Calculated properties

Within r2SCAN+rVV10, Cr$_2$Tl$_2$GeTe$_6$ in C2/m is found to have an EFG V$_{zz}$ (Ge) of 0.90 ×10²¹ V/m², a η$_Q$(Ge) of 0.22, a size of the Ge NMR quadrupolar coupling C$_Q$ of 4.25 MHz and a frequency of the uppermost Ge NQR line of 0.706 MHz. Within r2SCAN+rVV10, C11H10AgF3N6O3S in P-1 is found to have a mean Ag Bader volume of 19.3 Å³, a mean C Bader volume of 10.1 Å³, a mean O Bader volume of 17.5 Å³, a mean N Bader volume of 10.7 Å³, a mean H Bader volume of 5.6 Å³ and a mean S Bader volume of 4.8 Å³. Within r2SCAN, Ru$_2$ScBa$_3$O$_9$ in P$\bar{3}$m1 is found to have a bulk modulus B$_0$ of 167 GPa. VPaLiS$_4$ in Imma was studied in r2SCAN, where its T$_N$ equals 62 K, its mean-field estimate of the ordering temperature equals 154 K, its paramagnetic Curie temperature θ$_p$ equals -81 K, its energy span of the magnon dispersion equals 37 meV, its largest spin-wave velocity equals 13 km/s and its minimum magnon velocity v$_{min}$ equals 4.8 km/s. Au$_2$TiHf in C2/m (+1.2% uniaxial strain along [100]) was studied in r2SCAN, where its a-axis lattice constant equals 9.478 Å, its unit-cell edge length b equals 6.217 Å, its unit cell dimension c equals 6.831 Å, its ρ$_{calc}$ equals 14.14 g/cc, its average distance from each atom to its closest neighbor equals 2.852 Å and its minimum distance from Hf to its nearest neighbors equals 2.868 Å. Ti3Ni2Pt6Cu in P4/mmm was studied in r2SCAN, where its volume per atom equals 14.0 Å³ per atom. Within r2SCAN, Pd$_2$IrZr$_3$ in Cmmm is found to have a hyperbolic bandwidth of 0.00 eV and an average interband contribution to Im(ε) in the 800–2500 nm range of 48. In$_2$SrAs$_2$ in P6$_3$/mmc was studied in rVV10, where its shear modulus of a randomly oriented polycrystal equals 26.7 GPa, its tensile modulus (isotropic) equals 66.2 GPa, its polycrystalline Poisson's ratio ν equals 0.242, its single-crystal elastic constant C11 equals 80.6 GPa, its single-crystal elastic constant C12 equals 23.2 GPa and its single-crystal elastic constant C13 equals 24.6 GPa. The (110) surface of FeZn in P4/mmm (8.9 Å film) was studied in r2SCAN, where its net magnetization equals 1.33 μ_B/atom. BaNiAuSn2 in P4/nmm was studied in r2SCAN, where its size of the Ni NMR quadrupolar coupling C$_Q$ equals 8.14 MHz and its frequency of the uppermost Ni NQR line equals 4.07 MHz. Cr$_5$B$_3$ in I4/mcm was studied in rev-vdW-DF2, where its μ$_{spin}$(Cr) equals 0.00 μB. Within r2SCAN+D4, GeSiAs in R$\bar{3}$m is found to have a calculated smallest direct gap of 0.30 eV. Within PBEsol, Ga$_2$BaO$_4$ in P2$_1$ is found to have a harmonic mean of the directional hole effective masses of 1.500 mₑ, a Hill shear modulus of 33.45 GPa, a Young's modulus (Voigt–Reuss–Hill average) of 87.39 GPa, a Poisson's ratio (Voigt–Reuss–Hill average) of 0.306 and a polycrystalline longitudinal sound velocity of 4.803 km/s. Within r2SCAN+rVV10, NiNb$_2$Se$_2$S$_4$ in C2/m (at 600 K) is found to have an upper cut-off frequency enclosing 50% of the integrated spectral thermal conductivity κ(ω) of 55 cm-1 and an upper cut-off frequency enclosing 90% of the integrated spectral thermal conductivity κ(ω) of 138 cm-1. WMo2S2Se4 in Cm was studied in MS0 (remark: doubtful: it includes the strain energy of another functional's geometry), where its ΔH$_f$ equals -0.66 eV atom⁻¹. Ca$_2$AsI(0001) covered by NdZn(111) was studied in r2SCAN+rVV10 with HSE06 band edges (remark: this method failed a lab check: a barrier's change between two metals on one substrate; 4f levels left out), where its barrier height Φ$_{Bn}$ equals 0.98 eV and its barrier height Φ$_{Bp}$ equals 1.12 eV.